Calculations on TiSi2 on Ga2AsP(001) with r²SCAN yield an interfacial energy σ of 1.10 J/m².
Calculations on Ga₂AsSb(110) covered by Rh with r²SCAN yield an interfacial energy σ of -0.11 J/m².